First-principles data

r2SCAN gives In4Rh3Ni [I4/mmm, #139] an electrons per atom (filled shells, In 5p) of 2.1 and a band centre from the Fermi level (filled shells, In 5p) of -4.21 eV.

r2SCAN predicts that a largely disordered PtTl electrode on a-ZrO2, with 2 interfacial O atoms per nm² (remark: a learned potential made the glass) has a work function of the parted electrode of 4.572 eV and a unrelaxed work of separation of 1.637 J/m².

MACE-MPA-0 (machine-learned potential) predicts that LuSbO4 [P4/nbm, #125] has a volume of 12.2 Å³ per atom.

r2SCAN shifted to the HSE06 gap predicts that Ga3Cr4Y2N3 [C2/c, #15] has a refractive index at long wavelengths of 4.62, an electronic permittivity of 21.3, a refractive index at 589 nm of 4.21, a birefringence at long wavelengths of 0.223, a birefringence at 589 nm of 0.274 and an onset of direct absorption at 1 per μm of 1.21 eV.

r2SCAN+rVV10 gives Cs2Li2TeSe [P4mm] an energy above hull of 14 meV/atom, a cohesive energy of 2.99 eV/atom, a density of 4.30 g/cm³ and a formation energy with spin-orbit coupling of -1.321 eV/atom.

r2SCAN+SOC predicts that ilmenite-type NiMnO3 (-3% biaxial strain in the (0001) plane) has a magnetic moment of 0.20 μB per atom. Experimentally, unstrained NiMnO3 (R-3) has a saturation moment per atom of 0.152 μB (0 K).

r2SCAN gives Zn9ZrHf2 [R-3m, #166] a resistivity times mean free path along worst axis of 17.3 ×10⁻¹⁶ Ω m² and a spin polarisation of current of -8 %.

r2SCAN with HSE06 band edges predicts that Mg-site Ni (Ni_Mg) in columbite-type V2MgO6 (in the growth that favours it most) (remark: further charges may be stable) has a formation energy with Fermi level in mid gap of 0.10 eV.

r2SCAN+rVV10 gives ZnMoTeO6 [P21212] a percent change of axes for 1 percent of volume (a) of 0.11, a percent change of axes for 1 percent of volume (b) of 0.27 and a percent change of axes for 1 percent of volume (c) of 0.62.

PBEsol gives S-site P (PS) (site 1 of 2) in CdCu2SiS3Te [Cm, #8] (1 in 12) a substitution energy of 1.18 eV.

r2SCAN gives Cu2PdNi [Pmmn, #59] a largest spin moment within a sphere of 0.65 μB.

r2SCAN predicts that Ti4Se5S [C2/m, #12] has a reflectance (450 nm) of 28 %, a reflectance (550 nm) of 42 %, a reflectance (633 nm) of 47 % and a reflectance (650 nm) of 47 %.